Calculated properties

| crystal | space group | method | remark | result |
|---|---|---|---|---|
| YHf3N4 | P-3m1 | r²SCAN | - | unit-cell volume (Z = 1) 97.84 Å³; volume per atom 12.23 Å³ |
| MgZn₅Se₆ | #156 | PET-OMAD-S (machine-learned potential) | - | cell volume V 275.6 Å³; number of atoms in the cell 12 |
| Cd₄ZnS₄Te | #44 | Stillinger-Weber (force field) | - | unit cell volume 505.8 Å³; number of atoms in the cell 20; volume per atom 25.29 Å³ |
| LaUSb2S2 | P4/nmm | r²SCAN | - | cell volume 308.5 Å³; number of formula units Z 2; volume per atom 25.71 Å³ |
| PdAgSn2 | P-3m1 | MACE-MPA-0 (machine-learned potential) | - | conventional cell volume 89.87 Å³; number of formula units Z 1 |
| Hf₁₄ZrWO₃₂ | #1 | r²SCAN | - | cell volume 552.0 Å³; number of atoms in the cell 48 |
| Cr₂Mn₃Al | #123 | r²SCAN | - | unit cell volume (6 atoms) 67.14 Å³ |
| La₂Zn₂Cl | #166 | r²SCAN | - | unit-cell volume (hexagonal axes) 368.2 Å³; number of formula units Z 3 |
| Mg₃In₂Sn₃ | #71 | GGA-PBEsol | - | cell volume V 379.8 Å³; number of atoms in the cell 16 |
| CoBe3 | I4/mmm | r²SCAN | - | unit-cell volume 66.56 Å³; number of atoms in the cell 8; volume per atom 8.320 Å³ |
| W₂C | #162 | r²SCAN | - | unit cell volume (Z = 3) 112.7 Å³; volume per atom 12.52 Å³ |
| ordered Hf₀.₅Zr₀.₅O₂ | #59 | GGA-PBE | - | cell volume V 137.3 Å³; number of atoms in the cell 12 |
| Rh₄Ni | #87 | r2SCAN+rVV10 | - | unit cell volume (10 atoms) 130.1 Å³ |
| Pb₂ScNbO₆ | #38 | GGA-PBEsol | - | unit cell volume (20 atoms) 274.1 Å³; volume per atom 13.71 Å³ |
| CuCdI₃ | #12 | SevenNet-0+D3(BJ) (machine-learned potential) | - | unit cell volume 642.2 Å³; number of atoms in the cell 20; volume per atom 32.11 Å³ |
| ordered Al₀.₅In₀.₅N | #8 | GGA-PBEsol | doubtful: it relaxed to a cell whose proportions differ from the given one's by over 8% | unit cell volume (16 atoms) 206.6 Å³ |
| Na3In2(PO4)3 | C2/c | r²SCAN | - | unit cell volume (Z = 4) 960.0 Å³ |
| ZnIn₄P₄S | #160 | SevenNet-0 (machine-learned potential) | - | volume of the unit cell (hexagonal axes, 30 atoms) 763.7 Å³; volume per atom 25.46 Å³ |
| Cd₃Zn₃TeS₃Se₂ | #8 | SevenNet-l3i5 (machine-learned potential) | - | volume of the conventional unit cell (24 atoms) 619.7 Å³ |
| AgZn₂InSe₄ | #82 | r2SCAN+rVV10 | - | unit-cell volume (Z = 2) 397.0 Å³; volume per atom 24.81 Å³ |
| Zn₄S₂SeTe | #6 | GGA-PBEsol | - | cell volume 176.8 Å³; number of atoms in the cell 8 |
| CaSiO₃ | #167 | GGA-PBE | - | cell volume (hexagonal axes) 282.1 Å³; number of atoms in the cell 30 |
| Rb₂AcLaSe₄ | #10 | SevenNet-l3i5 (machine-learned potential) | - | conventional cell volume (Z = 1) 288.0 Å³; volume per atom 36.00 Å³ |
| InAl₄P₄Sb | #160 | BEEF-vdW | - | volume of the conventional unit cell (hexagonal axes, 30 atoms) 711.1 Å³; volume per atom 23.70 Å³ |